| Crystal | Symmetry | Functional | Remark | Result |
|---|---|---|---|---|
| rock-salt GaN | - | DFT (r2SCAN) | - | unit cell volume (Z = 4) 75.65 Å³; volume per atom 9.456 Å³ |
| ordered Zr<sub>0.5</sub>Ti<sub>0.5</sub>N | P2/m, No. 10 | DFT-PBEsol | - | unit cell volume 169.3 Å³; number of atoms in the cell 16 |
| AlZnCuTi | F-43m, No. 216 | hybrid DFT (HSE06) | - | unit cell volume 227.9 Å³; number of atoms in the cell 16 |
| alpha′-InAg<sub>3</sub> | - | DFT (LDA) | - | unit cell volume 68.21 Å³; number of atoms in the cell 4; volume per atom 17.05 Å³ |
| InGa2AlP4 | Cm | PET-OMAD-S (machine-learned potential) | - | volume of the unit cell 343.0 Å³; number of formula units Z 2; volume per atom 21.43 Å³ |
| PdCs<sub>2</sub>H<sub>2</sub> | I4/mmm, No. 139 | DFT-PBEsol | - | unit cell volume 253.0 Å³; number of atoms in the cell 10 |
| YLaO<sub>3</sub> | P-6m2, No. 187 | DFT (r2SCAN) | - | unit-cell volume 103.4 Å³; number of atoms in the cell 5 |
| Ag2CuSn | Pmn21 | PET-OMat-S (machine-learned potential) | - | unit cell volume 142.6 Å³; number of atoms in the cell 8 |
| In<sub>4</sub>GeO<sub>8</sub> | C2/m, No. 12 | DFT (LDA) | - | volume of the conventional unit cell (Z = 2) 335.6 Å³ |
| SnCr<sub>2</sub>Na<sub>2</sub>O<sub>6</sub> | C2/m, No. 12 | PBE+U | - | conventional cell volume (Z = 2) 273.9 Å³ |
| NiBiSr<sub>2</sub>O<sub>5</sub> | Ima2, No. 46 | PBE+U | - | volume of the conventional unit cell (36 atoms) 580.7 Å³ |
| In<sub>2</sub>TeSe<sub>2</sub> | I4<sub>1</sub>md, No. 109 | r2SCAN+rVV10 | - | unit cell volume (Z = 4) 678.4 Å³ |
| SnHgAg<sub>2</sub>S<sub>3</sub>Se | Cm, No. 8 | r2SCAN0 | - | unit cell volume (Z = 2) 404.3 Å³; volume per atom 25.27 Å³ |
| InSbF<sub>6</sub> | C2/m, No. 12 | DFT (r2SCAN) | - | volume of the unit cell 287.0 Å³; number of formula units Z 2; volume per atom 17.94 Å³ |
| HfBeSi | P63/mmc | DFT (r2SCAN) | - | volume of the conventional unit cell (6 atoms) 84.00 Å³ |
| CoCu<sub>3</sub> | P4/mmm, No. 123 | DFT-PBEsol | - | cell volume V 44.74 Å³; number of formula units Z 1; volume per atom 11.18 Å³ |
| CoPS | Pmn21 | MS-PBEl | - | unit cell volume (Z = 2) 80.75 Å³ |
| BiBaCs | F-43m, No. 216 | r2SCAN+rVV10 | - | cell volume V 647.2 Å³; number of atoms in the cell 12 |
| BePt<sub>4</sub>Pd<sub>6</sub>Co<sub>4</sub> | I4/mmm, No. 139 | DFT-PBEsol | - | conventional cell volume (30 atoms) 395.1 Å³; volume per atom 13.17 Å³ |
| Eu(H<sub>2</sub>PO<sub>4</sub>)<sub>2</sub>·H<sub>2</sub>O | P-1, No. 2 | r2SCAN+rVV10 | - | unit cell volume (Z = 2) 393.8 Å³; volume per atom 10.94 Å³ |
| Al<sub>3</sub>Co<sub>2</sub>Mn | Cmmm, No. 65 | DFT (r2SCAN) | not the ground state | unit cell volume (Z = 2) 146.9 Å³ |
| Cr<sub>2</sub>Ti | Fd-3m, No. 227 | DFT (r2SCAN) | - | volume of the conventional unit cell (24 atoms) 317.6 Å³ |
| HfCoS<sub>3</sub> | P2<sub>1</sub>/m, No. 11 | HSE06+D3 | - | unit-cell volume 189.7 Å³; number of atoms in the cell 10 |
| NaClF6 | R-3m | SevenNet-0 (machine-learned potential) | - | unit-cell volume (hexagonal axes) 366.8 Å³; number of formula units Z 3 |
| GaZr<sub>4</sub>Hf | P4/mmm, No. 123 | DFT (r2SCAN) | - | unit cell volume (6 atoms) 130.4 Å³ |
| GaCoRbF<sub>6</sub> | P-31m, No. 162 | DFT-PBEsol | - | unit cell volume 301.1 Å³; number of atoms in the cell 18 |
| GeSb<sub>3</sub> | R-3m, No. 166 | MACE-MPA-0 (machine-learned potential) | - | cell volume V (hexagonal axes) 721.1 Å³; number of formula units Z 6 |
| Al5P3As2 | I-4m2 | PET-MAD-S 1.6 (machine-learned potential) | - | unit cell volume 429.1 Å³; number of formula units Z 2; volume per atom 21.45 Å³ |
| CdAgLaAs<sub>2</sub> | P3m1, No. 156 | SCAN+rVV10 | - | unit cell volume (Z = 1) 118.8 Å³ |
| Mg2Cd2STe3 | Cm | PET-OMAD-S (machine-learned potential) | - | volume of the conventional unit cell 494.5 Å³; number of atoms in the cell 16 |
| NbSi2 | Cmcm | DFT-PBEsol | - | cell volume (12 atoms) 177.1 Å³ |
| Sn<sub>3</sub>Pb<sub>3</sub>S<sub>4</sub>Se<sub>2</sub> | P3m1, No. 156 | DFT-PBEsol | - | volume of the unit cell 305.9 Å³; number of atoms in the cell 12 |